Formula  Space group  Case  Theory  Result
Ti5Sb3  P63/mcm, hexagonal  -  DFT-r2SCAN  energy above hull 18 meV/atom; cohesive energy 4.43 eV/atom; states at Fermi level 0.69 per eV per atom; unenhanced Sommerfeld coefficient 12.96 mJ/(mol K²); density 6.61 g/cm³; formation energy with spin-orbit coupling -0.542 eV/atom
CaLaAlO4  I4mm  -  DFT-r2SCAN  isochoric heat capacity (50 K) 18.2 J/(mol K); isochoric heat capacity (100 K) 56.7 J/(mol K); isochoric heat capacity (200 K) 109.2 J/(mol K); isochoric heat capacity (298 K) 135.8 J/(mol K); isochoric heat capacity (600 K) 162.4 J/(mol K); isochoric heat capacity (1000 K) 170.1 J/(mol K)
NbCrMn4  F-43m  -  DFT-r2SCAN  energy above hull 145 meV/atom; cohesive energy 3.68 eV/atom; states at Fermi level 0.59 per eV per atom; unenhanced Sommerfeld coefficient 8.34 mJ/(mol K²); density 7.17 g/cm³
NiCu3Ga2  C2/m, monoclinic  -  DFT-r2SCAN  energy above hull 100 meV/atom; cohesive energy 3.78 eV/atom; states at Fermi level 0.32 per eV per atom; unenhanced Sommerfeld coefficient 4.56 mJ/(mol K²); density 8.74 g/cm³
Y4Cr2NbSbO14  C2  -  PBEsol, quasi-harmonic to first order, at constant pressure, with the electrons' part, if any  heat capacity at constant pressure at 300 K by PBEsol 431 J/(mol K)
KIrP  P4/nmm  -  r²SCAN+rVV10  energy above hull 6 meV/atom; cohesive energy 4.62 eV/atom; states at Fermi level 0.47 per eV per atom; unenhanced Sommerfeld coefficient 3.30 mJ/(mol K²); density 5.44 g/cm³; formation energy with spin-orbit coupling -0.580 eV/atom
ZrTiIr  Imma  -  PBEsol+DMFT  electronic heat capacity coefficient γ 6.111 mJ/(mol K²)
La4PTe2Se  P2/m  -  r²SCAN+rVV10  energy above hull 0.0 meV/atom; cohesive energy 5.52 eV/atom; states at Fermi level 0.45 per eV per atom; unenhanced Sommerfeld coefficient 8.40 mJ/(mol K²); density 6.22 g/cm³; formation energy with spin-orbit coupling -1.996 eV/atom
Gd2Ni2GeSi  P-6m2  -  PBEsol+DMFT  electronic heat capacity coefficient γ 23.058 mJ/(mol K²)
Ta3AsTe3  P63/m, hexagonal  -  DFT-r2SCAN  energy above hull 28 meV/atom; cohesive energy 5.25 eV/atom; states at Fermi level 0.24 per eV per atom; unenhanced Sommerfeld coefficient 3.92 mJ/(mol K²); density 9.94 g/cm³; formation energy with spin-orbit coupling -0.452 eV/atom
HfNbRu2  P4/mmm  -  DFT-r2SCAN  energy above hull 54 meV/atom; cohesive energy 6.88 eV/atom; states at Fermi level 0.78 per eV per atom; unenhanced Sommerfeld coefficient 7.36 mJ/(mol K²); density 12.08 g/cm³; formation energy with spin-orbit coupling -0.538 eV/atom
ScNi2Si  P63/mmc, hexagonal  -  PBEsol+DMFT  electronic heat capacity coefficient γ 5.240 mJ/(mol K²)
γ′-TiCo3  -  uniaxial strain ε = +1.6% along [111]  PBEsol+DMFT  electronic heat capacity coefficient γ 23.528 mJ/(mol K²)
(100) ZrTiSi surface  P4/nmm, tetragonal  film thickness 3.8 Å  PBEsol+DMFT  electronic heat capacity coefficient γ 14.493 mJ/(mol K²)
SrCa2AuN  P4/mmm  -  DFT-r2SCAN  energy above hull 95 meV/atom; cohesive energy 3.61 eV/atom; states at Fermi level 0.48 per eV per atom; unenhanced Sommerfeld coefficient 5.70 mJ/(mol K²); density 5.25 g/cm³; formation energy with spin-orbit coupling -0.783 eV/atom
LaNiRhAs2  P4/nmm, tetragonal  -  DFT-r2SCAN  energy above hull 0.0 meV/atom; cohesive energy 4.96 eV/atom; states at Fermi level 0.27 per eV per atom; unenhanced Sommerfeld coefficient 3.25 mJ/(mol K²); density 8.47 g/cm³